Simulation summary

At the HSE level, CuInSeS(110) surface (Cc, #9) (Cu-terminated, with S beneath, from the bulk band edges) shows a surface electron affinity (EA) of 4.89 eV.
At the r²SCAN level, Ti2VSb (Ama2, #40) shows a 3d-projected electron count per Ti site in the occupied bands of 3.1, a Ti 3d-band center vs. E_F (occupied states) of -1.39 eV, a 3d-projected electron count per V site in the occupied bands of 4.0, a V 3d-band center vs. E_F (occupied states) of -1.41 eV, a 5s-projected electron count per Sb site in the occupied bands of 1.5 and a Sb 5s-band center vs. E_F (occupied states) of -10.73 eV.